formula; space group; functional; λ at the reflectance dip [nm]; reflectivity at the dip wavelength [%]
Ti6NiP2; P-62m; DFT-r2SCAN; 420; 47
Sc₃GaO; Pm-3m, #221; DFT-r2SCAN; 600; 50
Heusler YPd₂Bi; -; DFT-r2SCAN; 420; 31
SrAlGe; P-6m2, #187; DFT-r2SCAN; 680; 28
Zr8Cu3Ag; P4/mmm; DFT-r2SCAN; 600; 55
Ti₃NbSe₈; R-3m, #166; r2SCAN+rVV10; 490; 22
Sc₄SnS₂; Cmcm, #63; DFT-r2SCAN; 400; 37
SrZrPt; P4/nmm, #129; DFT-r2SCAN; 480; 26
MgAg₂Sn; P4/mmm, #123; DFT-r2SCAN; 700; 61
Y₆SbTe₅; C2/m, #12; r2SCAN+rVV10; 560; 13
YPd2Zn; P63/mmc; DFT-r2SCAN; 490; 40
Ti₄NbIr₃; Pmmm, #47; DFT-r2SCAN; 400; 50
FeRu₃O₆; Cmmm, #65; r2SCAN+U; 520; 23
YPt; Cmcm, #63; DFT-r2SCAN; 620; 40
ScZr2Bi; Cmcm; DFT-r2SCAN; 610; 45
BaRhBiSb; Cmcm, #63; r2SCAN+rVV10; 390; 35
Pd4InAl3; R-3m; DFT-r2SCAN; 530; 26
YScAgAl; F-43m, #216; DFT-r2SCAN; 420; 39
LaNi₅In₇; Imm2, #44; DFT-r2SCAN; 600; 50
TaCoIrCu; F-43m; DFT-r2SCAN; 470; 45
Hf₂PdZn₁₆; R3m, #160; DFT-r2SCAN; 490; 52
SrAu₂SnGe; P4/nmm, #129; DFT-r2SCAN; 580; 43
Y₃IrGa₃Si₂; P-62m, #189; DFT-r2SCAN; 570; 47
V₆BP₂; P-62m, #189; DFT-r2SCAN; 440; 53